First-principles data

ScZr2MgN in P4/mmm, #123
functional: DFT-HSE06
unit-cell volume: 90.72 Å³
number of atoms in the cell: 5

Ga2AlNAs2 in Pm, #6
functional: MACE-MPA-0 (machine-learned potential)
conventional cell volume (12 atoms): 225.8 Å³

CoGaCrO4 in P4122
functional: r2SCAN+U
unit cell volume (28 atoms): 287.6 Å³
volume per atom: 10.27 Å³

Nb3Mo3PbGe in R3, #146
functional: DFT-r2SCAN
volume of the conventional unit cell (hexagonal axes): 408.2 Å³
number of formula units Z: 3
volume per atom: 17.01 Å³

YNi2CuGa4 in R-3m, #166
functional: PET-OMat-S (machine-learned potential)
cell volume V (hexagonal axes, 24 atoms): 376.4 Å³

CaTi3O7 in C2/c, #15
functional: r2SCANh
volume of the unit cell: 966.2 Å³
number of formula units Z: 8
volume per atom: 10.98 Å³

Pb2Lu5Ta17O54 in P1, #1
functional: r2SCANh
conventional cell volume: 950.8 Å³
number of atoms in the cell: 78

NaPd3 in Pm-3m, #221
functional: DFT-PBE
unit cell volume: 64.72 Å³
number of formula units Z: 1